Simulation summary

When FrPu2Cl6 in C2/m, No. 12 is calculated with HSE06, the calculated band gap is 0.63 eV.

When HgZnSTe in R3m, No. 160 is calculated with HSE06, the calculated band gap is 0.00 eV.